Computed values

At the HSE06 level, Fe4 In5 Mo6 Na1 O32 (P1, triclinic) shows a maximum IR mode intensity calculated with HSE06 of 4121 km/mol per formula unit, a HSE06 total integrated infrared absorption intensity per unit volume of 61.45 km/mol per Å³, a strongest IR line intensity normalized to the sum of all IR intensities, calculated with HSE06 of 10 % and a highest Γ-point phonon frequency without LO–TO splitting (HSE06) of 1026 1/cm.